Calculated properties

formula & space group & system & functional & remark & result \\
\hline
Rb$_3$PaO$_4$ & P2/c & - & HSE06 hybrid DFT & - & calculated direct band gap 4.64 eV; calculated electronic band gap E$_g$ with SOC included 4.36 eV; calculated min. direct gap (incl. SOC) 4.41 eV \\
Tl$_4$Bi & R$\bar{3}$m & - & r2SCAN meta-GGA & - & magnetic moment per atom 0.00 Bohr magnetons per atom \\
Sc3Ag2Al & P-3m1 & - & r2SCAN meta-GGA & - & phonon resistivity ρ$_{ph}$ perpendicular to c at T = 300 K 38.75 μΩ cm; 300 K lattice-scattering resistivity along c 64.80 μΩ cm; electron-phonon coupling constant λ 0.479; electronic mean free path at T = 300 K 3.471 nm \\
Fe3CoPd2 & P2/m & - & DFT (PBEsol) & - & cell volume per atom 12.5 Å3/atom \\
ordered Sc$_3$Te$_{0.5}$Se$_{0.5}$ & Amm2 & - & DFT-LDA & - & calculated energy band gap 0.00 eV \\
ScPd$_{15}$Zn$_4$ & P4/mmm & - & r2SCAN meta-GGA & - & closest Pd–Zn contact distance 2.72 Å; shortest Pd–Pd distance 2.73 Å; closest Sc–Pd contact distance 2.76 Å \\
KC$_2$O$_2$ & C2/m & - & TASK & doubtful & conduction-band effective mass 4.79 m₀ \\
K$_2$NiIO$_6$ & C2/m & - & r2SCAN meta-GGA & - & calculated direct band gap 1.20 eV; calculated electronic band gap E$_g$ with SOC included 1.20 eV \\
Na2ThP2 & P-3m1 & - & DFT (PBEsol) & - & conduction-band effective mass 0.56 m₀ \\
La$_2$Ti$_2$O$_7$ (lanthanum dititanate) & Cmc2$_1$ & - & HSE06 hybrid DFT & - & ε$_∞$ 4.71; real part of the refractive index 2.17; birefringence 0.076; normal-incidence reflectance below the band gap 0.136; electronic polarizability 18.4 Å³ per formula unit \\
InSiTe$_3$ & P$\bar{3}$1m & electron carriers & HSE06 with spin–orbit coupling & - & Seebeck coefficient at 300 K and a carrier concentration of 1e+18 cm⁻³ -473 μV K⁻¹; Seebeck coefficient at 300 K and a carrier concentration of 1e+19 cm⁻³ -277 μV K⁻¹; Seebeck coefficient at 300 K and a carrier concentration of 1e+20 cm⁻³ -102 μV K⁻¹; Seebeck coefficient at 300 K and a carrier concentration of 1e+21 cm⁻³ -31 μV K⁻¹ \\
NaNpMoO6 & P-31c & - & r2SCAN meta-GGA & - & enthalpy of formation -2.48 eV per atom \\
Hf3FeB7 & Cmcm & - & r2SCAN meta-GGA & - & ⟨V$_{Bader}$⟩(Hf) 11.9 Å3; ⟨V$_{Bader}$⟩(Fe) 9.1 Å3; ⟨V$_{Bader}$⟩(B) 8.8 Å3 \\
KNbB$_2$O$_6$ & Pmn2$_1$ & - & r2SCAN meta-GGA & - & magnitude of C$_Q$(Nb) 13.1 MHz; maximum niobium nuclear quadrupole resonance (NQR) frequency 2.06 MHz; main component V$_{zz}$ of the EFG tensor at B 2.63 ×10²¹ V/m²; η$_Q$(B) 0.25; magnitude of C$_Q$(B) 2.58 MHz; maximum boron nuclear quadrupole resonance (NQR) frequency 1.30 MHz \\
Lu5Rh4Ge10 & P4/mbm & - & r2SCAN meta-GGA & - & main component V$_{zz}$ of the EFG tensor at Rh -4.17 ×10²¹ V/m²; η$_Q$(Rh) 0.66 \\
HfMoO$_4$ & C2/m & 600 K & r2SCAN+U & - & intragrain lattice thermal conductivity along a for a grain size of 100 nm 5.3 W/(m K); phonon thermal conductivity in the b direction inside one 100 nm grain 6.8 W/(m K); c-axis lattice thermal conductivity of a single 100 nm grain 12 W/(m K) \\
monoclinic Te$_2$O$_5$(001)/trigonal Mg$_3$Sb$_2$(10$\bar{1}$1) heterostructure & - & - & r2SCAN+rVV10 with HSE06 band edges & - & valence band offset E$_v$(Te$_2$O$_5$) − E$_v$(Mg$_3$Sb$_2$) -3.32 eV; conduction band offset E$_c$(Te$_2$O$_5$) − E$_c$(Mg$_3$Sb$_2$) -0.503 eV \\
LiCu$_2$P$_2$ & I4/mmm & - & r2SCAN meta-GGA & - & ω$_p$ 4.9 eV; Fermi-surface rms of the electron group velocity 0.84 ×10⁶ m/s; logarithmic average phonon frequency ω$_{log}$ 19 meV; coupling-weighted RMS phonon energy 26 meV; λ⟨(ħω)²⟩ 150 meV²; phonon energy at which the cumulative electron-phonon coupling λ(ω) reaches half its total 18 meV \\
TaRuAu & I4mm & - & r2SCAN meta-GGA & - & worst-axis ρ$_{0λ}$ 173 ×10⁻¹⁶ Ω m² \\
La2ScAg2 & P4/mbm & - & r2SCAN meta-GGA & - & B$_0$ 55 GPa \\
Ti$_2$Zn$_2$In & Cmmm & - & r2SCAN meta-GGA & - & width of the photon-energy range with hyperbolic dispersion 0.00 eV; mean interband ε″ (800–2500 nm) 40 \\
Ag$_2$Ge$_2$Sm & I4/mmm, #139 & - & r2SCAN meta-GGA & metallic, and in good metals electrons carry most of the heat & κ$_e$ (Wiedemann–Franz, 300 K) 45 W/(m K); Pugh ratio (K/G) 1.99; compressional wave velocity 4.26 km/s; transverse wave speed c$_T$ 2.34 km/s; mean acoustic wave velocity 2.60 km/s; T$_D$ 286 K; glass limit of κ$_{lat}$ 0.68 W/(m K) \\
vacancy-ordered double perovskite cesium hexabromoplatinate & Fm$\bar{3}$m & electron carriers & HSE06 with spin–orbit coupling & - & Seebeck coefficient at 900 K and a carrier concentration of 1e+18 cm⁻³ -651 μV K⁻¹; Seebeck coefficient at 900 K and a carrier concentration of 1e+19 cm⁻³ -453 μV K⁻¹; Seebeck coefficient at 900 K and a carrier concentration of 1e+20 cm⁻³ -259 μV K⁻¹; Seebeck coefficient at 900 K and a carrier concentration of 1e+21 cm⁻³ -87 μV K⁻¹ \\
Rb$_2$VSe$_5$ & C2 & - & r2SCAN+rVV10 & - & electron effective mass m$_e$* along the c direction 0.13 m₀; electron effective mass along b 14 m₀ \\
YNi4B & P6/mmm & - & r2SCAN meta-GGA & - & cell volume per atom 12.2 Å3/atom \\
Cd3Cr9TeS15 & P1 & - & r2SCAN meta-GGA & - & B$_0$ 85 GPa \\
CdZnSe2 & Cm & interstitial Se & r2SCAN+rVV10 with HSE06 band edges & - & (+/0) defect level above the top of the valence band 0.31 eV; (+/0) defect level below the bottom of the conduction band 1.54 eV \\
ordered Sn$_{0.75}$Ge$_{0.25}$O$_2$ & Pmmm & - & DFT (PBEsol) & - & hole eff. mass (directional harmonic avg.) 1.519 m₀ \\
Na$_3$Tl(PO$_4$)$_2$ & C2/m & - & r2SCAN meta-GGA & - & hull distance 0.0 meV atom⁻¹; cohesive energy 4.65 eV per atom; mass per unit volume 4.52 g/cc; formation energy with SOC -2.159 eV per atom \\
NaCuCdS2 & P3m1 & at 3 GPa & HSE06 hybrid DFT & - & unit-cell edge length a 3.943 Å; cell length c 7.136 Å; mass per unit volume 4.546 g/cc; mean distance to the closest neighbouring atom 2.489 Å; shortest center-to-vertex distance in the Cd coordination polyhedron 2.509 Å; longest Cd–X distance (X = first-shell neighbor) 2.537 Å \\
NiAuGa & Cmcm & - & r2SCAN meta-GGA & - & elastic constant C$_{44}$ 47.4 GPa; elastic constant C$_{55}$ 66.8 GPa; elastic constant C$_{66}$ 37.9 GPa \\
CaAl2Te4 & I422 & - & HSE06 hybrid DFT & - & calculated direct band gap 2.17 eV; calculated electronic band gap E$_g$ with SOC included 1.86 eV; calculated min. direct gap (incl. SOC) 2.16 eV \\